Task: estimate the r2SCAN+DMFT at 600 K with a fixed double counting, paramagnetic result for Ni2Pd7Sb in C2/m (double counting: fixed, bands: r2scan, kelvin: 600).
Answer: gap in the paramagnetic DMFT spectral function 0.0 eV, max. long-lived local moment mz (DMFT, PM phase) 0.70 μ_B and largest instantaneous local magnetic moment along one axis from DMFT 1.05 μ_B

Task: estimate the r2SCAN+rVV10 result for CeSe2Br2 in C2/m.
Answer: volume per atom 31.1 Å³ per atom

Task: estimate the r2SCAN+rVV10 result for triclinic Br8Cu2KV in #2.
Answer: average Bader charge of K 0.87 e, average Bader charge of Cu 0.71 e, average Bader charge of V 1.70 e and average Bader charge of Br -0.50 e

Task: estimate the DFT-r2SCAN result for the (101) facet of tetragonal Ba2Nb5O9 in #123 (half a layer of O termination above Nb2O2, 2 O and BaNbO).
Answer: workfunction 3.12 eV